Computed values

SrAl$_{2}$Si$_{2}$O$_{8}$ (strontium aluminosilicate) [P-3c1] by r²SCAN -> C$_{V}$,m at 50 K 30 J/(mol K), C$_{V}$,m at 100 K 82 J/(mol K), C$_{V}$,m at 200 K 157 J/(mol K), C$_{V}$,m at 298 K 208 J/(mol K), C$_{V}$,m at 600 K 281 J/(mol K), C$_{V}$,m at 1000 K 307 J/(mol K)
CsVTe$_{3}$ [C222$_{1}$] by PBEsol+DMFT -> γ 3.810 mJ/(mol K²)
BaCu$_{2}$O$_{2}$ [I4$_{1}$/amd] by r²SCAN -> ρ(300 K) 5.91 g/cm³, static-lattice bulk modulus 73 GPa, bulk modulus B at 0 K 71 GPa, bulk modulus B at 300 K 70 GPa, C$_{p}$(300 K) 108.0 J/(mol K), heat capacity per unit mass at 300 K 0.365 J g⁻¹ K⁻¹
Mo$_{4}$ZrN$_{4}$ [I4/m] by PBEsol+DMFT -> γ 11.430 mJ/(mol K²)
SrPdSn2Si [I4mm] by r²SCAN -> hull distance 32 meV per atom, cohesive energy (E$_{coh}$) 3.96 eV per atom, density of states at the Fermi energy 0.30 per eV per atom, band-structure Sommerfeld coefficient γ$_{band}$ 3.60 mJ/(mol K²), density 6.50 g/cm³, formation energy per atom including spin-orbit coupling -0.544 eV per atom
Ce$_{2}$PtP$_{2}$O [C2/m] by r²SCAN -> hull distance 11 meV per atom, cohesive energy (E$_{coh}$) 5.92 eV per atom, density of states at the Fermi energy 0.96 per eV per atom, band-structure Sommerfeld coefficient γ$_{band}$ 13.62 mJ/(mol K²), density 7.86 g/cm³, formation energy per atom including spin-orbit coupling -2.038 eV per atom
BaFe$_{2}$Ga$_{5}$ [C2/m] by PBEsol+DMFT -> γ 33.128 mJ/(mol K²)
chalcopyrite ZnGeP2 [I-42d] by r²SCAN -> C$_{V}$,m at 50 K 19.2 J/(mol K), C$_{V}$,m at 100 K 44.4 J/(mol K), C$_{V}$,m at 200 K 75.6 J/(mol K), C$_{V}$,m at 298 K 87.2 J/(mol K), C$_{V}$,m at 600 K 96.4 J/(mol K), C$_{V}$,m at 1000 K 98.4 J/(mol K); vs experiment: heat capacity 78.4 J/(mol K) (single crystal)
CoPt2Ni [C2/m] by PBEsol+DMFT -> γ 77.72 mJ/(mol K²)
Co2TiCu2 [R-3m] by PBEsol+DMFT -> γ 16.965 mJ/(mol K²)
RaN$_{2}$ [C2/c] by r²SCAN -> phonon contribution to the entropy (T = 50 K) 12.9 J/(mol K), phonon contribution to the entropy (T = 100 K) 32.4 J/(mol K), phonon contribution to the entropy (T = 200 K) 64.8 J/(mol K), phonon contribution to the entropy (T = 298 K) 88.2 J/(mol K), phonon contribution to the entropy (T = 600 K) 133.5 J/(mol K), phonon contribution to the entropy (T = 1000 K) 169.5 J/(mol K)
RhPtZnGa [Pmmm] by r²SCAN -> hull distance 37 meV per atom, cohesive energy (E$_{coh}$) 4.51 eV per atom, density of states at the Fermi energy 0.21 per eV per atom, band-structure Sommerfeld coefficient γ$_{band}$ 2.04 mJ/(mol K²), density 12.95 g/cm³, formation energy per atom including spin-orbit coupling -0.636 eV per atom